r2SCAN predicts that LiNiUS3 (P21/m) has a ⟨q_Bader⟩(Li) of 0.90 e, a ⟨q_Bader⟩(Ni) of 0.41 e, a ⟨q_Bader⟩(U) of 2.03 e and a ⟨q_Bader⟩(S) of -1.12 e.

r2SCAN predicts that Zr3Bi (P21/m) has a ⟨q_Bader⟩(Zr) of 0.46 e and a ⟨q_Bader⟩(Bi) of -1.39 e.

r2SCAN predicts that MgAl2B28 (Cm) has a ⟨q_Bader⟩(Mg) of 1.72 e, a ⟨q_Bader⟩(Al) of 2.38 e and a ⟨q_Bader⟩(B) of -0.23 e.

r2SCAN+rVV10 predicts that C9H13N3O (P-1) has a ⟨q_Bader⟩(C) of 0.23 e, a ⟨q_Bader⟩(H) of 0.17 e, a ⟨q_Bader⟩(O) of -1.28 e and a ⟨q_Bader⟩(N) of -1.00 e.